Simulation summary

r2SCAN run on Y4Ga12Al (space group Im-3m) finished: N(EF) = 0.41 per eV per atom
r2SCAN run on Ba3Pd3Au (space group C2/m) finished: N(EF) = 0.30 per eV per atom
r2SCAN run on CoPt2Cu (space group R-3m) finished: N(EF) = 0.75 per eV per atom
r2SCAN run on ZrAg2 (space group I4/mmm) finished: N(EF) = 0.29 per eV per atom
r2SCAN run on iron distannide (FeSn2) (space group C2/m) finished: N(EF) = 0.52 per eV per atom
r2SCAN run on RuPdZnSn (space group Pmmm) finished: N(EF) = 0.38 per eV per atom
r2SCAN run on Zr4C2BiSb (space group P-6m2) finished: N(EF) = 0.47 per eV per atom
r2SCAN run on ScHfZn (space group I4mm) finished: N(EF) = 0.84 per eV per atom
r2SCAN run on CaMgAgGa2 (space group I-4m2) finished: N(EF) = 0.50 per eV per atom
r2SCAN run on ScMoNi6 (space group Pmm2) finished: N(EF) = 0.73 per eV per atom
r2SCAN run on Zn8Ga6Al (space group R-3) finished: N(EF) = 0.29 per eV per atom
r²SCAN+rVV10 run on SrY2Se3 (space group P-3m1) finished: N(EF) = 0.34 per eV per atom
r2SCAN run on Ag2Zn8Al3 (space group P2/m) finished: N(EF) = 0.23 per eV per atom
r2SCAN run on Sc2Ni2Bi (space group P4/mbm) finished: N(EF) = 0.66 per eV per atom
r²SCAN+rVV10 run on SrCaIrSi (space group R3m) finished: N(EF) = 0.85 per eV per atom
r2SCAN run on Pt2Sn (space group Pnma) finished: N(EF) = 0.27 per eV per atom
r2SCAN run on CuAs (space group P63/mmc) finished: N(EF) = 0.42 per eV per atom
r2SCAN run on V4GaGeN2 (space group P-6m2) finished: N(EF) = 0.51 per eV per atom
r2SCAN run on Pd6InSb (space group P4/mmm) finished: N(EF) = 0.16 per eV per atom
r2SCAN run on Ti2Nb6Sn (space group C2/m) finished: N(EF) = 1.03 per eV per atom
r2SCAN run on Ca3Cu2In9 (space group Immm) finished: N(EF) = 0.30 per eV per atom
r2SCAN run on Sr2Pd5In4 (space group Fmmm) finished: N(EF) = 0.36 per eV per atom
r2SCAN run on La3Rh2Cu4 (space group C2/m) finished: N(EF) = 0.46 per eV per atom
r2SCAN run on ZrNb2Ru3 (space group P4/mmm) finished: N(EF) = 0.91 per eV per atom